Calculated properties

DFT-PBEsol gives Ni2P in Fm-3m a lowest optical phonon at the zone centre (negative if imaginary) of 240.3 cm⁻¹, an electron-phonon coupling constant λ of 0.347 and an electrons' mean free path at 300 K of 8.253 nm. DFT-PBEsol predicts that Al4CuNi5 in P4/mmm has an elastic constant C44 of 127.6 GPa and a Poisson's ratio (Hill average) of 0.349. HSE06+D3(BJ) gives AsPO2F6 in P-1 a theoretical smallest direct gap of 7.377 eV. r2SCAN with HSE06 band edges predicts that the Sb(i) defect in Na3O3Sb in I-43m (remark: further charges may be stable) has a transition level above valence band (+1/0) of 2.03 eV, a transition level below conduction band (+1/0) of 2.06 eV, a transition level above valence band (0/-1) of 2.46 eV and a transition level below conduction band (0/-1) of 1.63 eV. DFT-r2SCAN gives CuSc5Se8 in F-43m (remark: signs depend on the cell's orientation) a piezoelectric strain coefficient (d14) of 1.1 pC/N. r2SCAN with HSE06 band edges predicts that an Au3Nb/amorphous HfO2 gate stack (remark: a learned potential made the glass; doubtful) has a hole barrier of 3.272 eV. DFT-r2SCAN gives Ba9Sr2Ca in P4/mmm a nearest neighbours (Ba–Ba) of 4.31 Å, a nearest neighbours (Ba–Ca) of 4.31 Å and a nearest neighbours (Ba–Sr) of 4.37 Å. DFT-HSE06 gives the (B(Ga)–Mg(Ga)) defect complex in wurtzite GaN (remark: shallow levels aren't counted) a highest stable charge of 0 e and a lowest stable charge of -1 e. DFT-r2SCAN gives AgAlNi6 in P4/mmm a mean interband ε2 from 800 to 2500 nm of 48. r2SCAN + spin-orbit coupling predicts that holes in α-B2O3 in P3121 (remark: The holes are so heavy that they may hop rather than move in bands, which the calculation assumes) has a Seebeck coefficient at 600 K (doping 1e+18 per cm³) of 904 μV/K, a Seebeck coefficient at 600 K (doping 1e+19 per cm³) of 706 μV/K, a Seebeck coefficient at 600 K (doping 1e+20 per cm³) of 508 μV/K and a Seebeck coefficient at 600 K (doping 1e+21 per cm³) of 311 μV/K. DFT-r2SCAN predicts that InTi4N2S in P-6m2 has a states at the Fermi level per eV per atom of its element (In 5s) of 0.026, a states at the Fermi level per eV per atom of its element (In 5p) of 0.19, a states at the Fermi level per eV per atom of its element (Ti 3d) of 0.91, a states at the Fermi level per eV per atom of its element (N 2p) of 0.054 and a states at the Fermi level per eV per atom of its element (S 3p) of 0.065. r2SCAN+rVV10 predicts that amorphous 71.7ZrO2·19.6SrO·8.7Al2O3 (remark: a learned potential made the glass) has a density of 4.93 g/cm³.